DFT results

When rhombohedral ordered Ge0.5Si0.5C [R3m] is calculated with DFT-PBEsol, the frequency of the lowest Γ-point optical mode (negative values denote imaginary frequencies) is 162.7 cm-1, the orientation-averaged phonon thermal conductivity at room temperature is 181.7 W/mK, the κ_L (⊥ c, 300 K) is 212.9 W/mK and the mean phonon thermal conductivity κ_ph at room temperature, excluding phonon-isotope scattering is 234.5 W/mK. We ran DFT-r2SCAN on half-Heusler titanium cobalt antimonide and found that its frequency of the lowest Γ-point optical mode (negative values denote imaginary frequencies) is 237.0 cm-1. When MgMoN2 [P63/mmc] is calculated with DFT-PBEsol, the frequency of the lowest Γ-point optical mode (negative values denote imaginary frequencies) is 122.5 cm-1, the orientation-averaged phonon thermal conductivity at room temperature is 54.44 W/mK, the κ_L (⊥ c, 300 K) is 67.31 W/mK, the lattice thermal conductivity κ_L along c at room temperature is 28.69 W/mK and the mean phonon thermal conductivity κ_ph at room temperature, excluding phonon-isotope scattering is 66.73 W/mK. When tetragonal Nb2MoRu [P4/mmm] is calculated with DFT-r2SCAN, the frequency of the lowest Γ-point optical mode (negative values denote imaginary frequencies) is 123.8 cm-1.